r2SCAN+rVV10 run on GaP(100) deposited on AlP(100), lattice match 2 (remark: this method missed its lab check) finished: conduction band offset ΔE_c (positive if lower in AlP) = 0.50 eV
r2SCAN+rVV10 with HSE06 band edges run on F-43m InAs(110) on I-42d CuInSe2(110) (remark: this method missed its lab check) finished: conduction band offset ΔE_c (positive if lower in CuInSe2) = -0.14 eV